Crystal & Space group & Method & Result \\
\hline
La$_2$Y$_3$ScSe$_9$ & P3m1, No. 156 & PBEsol & unit cell volume (15 atoms) 393.5 Å³; volume per atom 26.23 Å³ \\
KAcTe$_2$ & P6$_3$/mmc, No. 194 & r2SCAN+rVV10 & conventional cell volume (Z = 2) 328.8 Å³ \\
NbPt$_3$Al$_2$ & P4/mmm, No. 123 & PBEsol & unit cell volume 88.55 Å³; number of atoms in the cell 6; volume per atom 14.76 Å³ \\
HfTaCSb & P6$_3$mc, No. 186 & PET-OMat-S (machine-learned potential) & unit cell volume (Z = 2) 133.3 Å³ \\
SnHfO$_4$ & Cmmm, No. 65 & CHGNet 0.3.0 (machine-learned potential) & unit cell volume (Z = 2) 152.1 Å³ \\
Sc$_4$Sb$_2$AsP & P$\bar{3}$m1, No. 164 & r2SCAN & volume of the conventional unit cell (8 atoms) 180.1 Å³ \\
Ba2CrHfO6 & I4/mmm & r2SCAN+U & unit cell volume (20 atoms) 264.2 Å³ \\
Sr$_2$NdPaS$_6$ & P2$_1$/c, No. 14 & r2SCAN+rVV10 & volume of the conventional unit cell 534.2 Å³; number of atoms in the cell 20; volume per atom 26.71 Å³ \\
La$_2$NiCoO$_6$ & P2$_1$/c, No. 14 & HSE06 & unit cell volume 227.6 Å³; number of atoms in the cell 20 \\
NaBe3FeF9 & P-6c2 & PBE+U & unit-cell volume 353.6 Å³; number of formula units Z 2; volume per atom 12.63 Å³ \\
YPtZn$_2$ & Cmcm, No. 63 & r2SCAN & cell volume (Z = 4) 290.7 Å³; volume per atom 18.17 Å³ \\
delafossite AgRhO$_2$ & R$\bar{3}$m, No. 166 & r2SCAN & volume of the conventional unit cell (hexagonal axes) 153.0 Å³; number of atoms in the cell 12; volume per atom 12.75 Å³ \\
ZrGeO$_4$ & I$\bar{4}$m2, No. 119 & PBE & conventional cell volume (Z = 2) 153.9 Å³ \\
ordered Sb$_2$Se$_{0.5}$Te$_{2.5}$ & Imm2, No. 44 & PET-OMAD-S (machine-learned potential) & unit cell volume (20 atoms) 595.9 Å³ \\
B$_3$Al$_2$Sb$_5$ & Imm2, No. 44 & PBEsol & cell volume V (Z = 2) 437.9 Å³ \\
YSc$_3$InN$_5$ & Imm2, No. 44 & SCAN & cell volume (Z = 2) 246.1 Å³ \\
Hf4ON4 & I4/m & MACE-MPA-0 (machine-learned potential) & unit-cell volume (Z = 2) 225.4 Å³; volume per atom 12.52 Å³ \\
V$_6$NiGa & Pm$\bar{3}$, No. 200 & r2SCAN & unit cell volume 103.6 Å³; number of atoms in the cell 8; volume per atom 12.95 Å³ \\
Rb5AuO2Te & P4/mmm & HSE06 & unit-cell volume 308.4 Å³; number of formula units Z 1 \\
La3RhAg & Pnma & r2SCAN & cell volume V (20 atoms) 583.8 Å³ \\
BeSiO$_3$ & C2/c, No. 15 & r2SCAN & unit cell volume 397.6 Å³; number of formula units Z 8; volume per atom 9.940 Å³ \\
GaVO$_4$ & Cmmm, No. 65 & PBE & volume of the conventional unit cell 123.2 Å³; number of formula units Z 2 \\
GdOH & P4/nmm, No. 129 & r2SCAN & conventional cell volume 67.83 Å³; number of formula units Z 2; volume per atom 11.30 Å³ \\
Zr$_2$TaPd$_9$ & P4/mmm, No. 123 & r2SCAN & conventional cell volume 189.0 Å³; number of formula units Z 1 \\